Computed values

| Crystal | Space group | Method | Remark | Result |
|---|---|---|---|---|
| L12 Co$_{3}$Pt | - | MEAM (force field) | - | unit-cell volume (4 atoms) 50.31 Å³ |
| indium aluminum arsenide (In$_{2}$AlAs$_{3}$) | I-4m2 | r2SCAN meta-GGA | - | cell volume (Z = 2) 317.4 Å³ |
| C$_{3}$H$_{7}$PO$_{2}$ | P-1 | rVV10 | - | cell volume 262.1 Å³; number of formula units Z 2; volume per atom 10.08 Å³ |
| calcium titanium tin oxide (Ca$_{2}$TiSnO$_{6}$) | Amm2 | DFT (PBE) | - | unit cell volume (20 atoms) 260.0 Å³ |
| Sc6Ag5AuAl6 | P3 | DFT (PBEsol) | - | volume of the unit cell 327.2 Å³; number of formula units Z 1 |
| As$_{2}$Ga$_{3}$P | I-4m2 | r²SCAN+D3(BJ) | - | unit-cell volume (12 atoms) 261.5 Å³; volume per atom 21.79 Å³ |
| Co3CuAl2 | P4mm | r2SCAN meta-GGA | doubtful | volume of the conventional unit cell (6 atoms) 69.90 Å³; volume per atom 11.65 Å³ |
| Hg$_{6}$S$_{2}$Se$_{3}$Te | Cm | PET-OMAD-S (machine-learned potential) | - | conventional cell volume 663.4 Å³; number of atoms in the cell 24 |
| lead vanadium chloride (Pb$_{2}$VCl$_{6}$) | Fm-3m | DFT (PBE) | - | volume of the conventional unit cell (Z = 4) 874.1 Å³; volume per atom 24.28 Å³ |
| Mg2GaPN4 | Pmn21 | PET-MAD-S 1.6 (machine-learned potential) | - | unit cell volume 175.8 Å³; number of atoms in the cell 16 |
| calcium bismuth fluoride (Ca$_{2}$BiF$_{7}$) | I4/mmm | HSE06 hybrid DFT | - | unit-cell volume (Z = 2) 255.2 Å³ |
| magnesium lead tin telluride (MgPb$_{2}$SnTe$_{4}$) | P2/m | TM | - | volume of the conventional unit cell (8 atoms) 248.3 Å³ |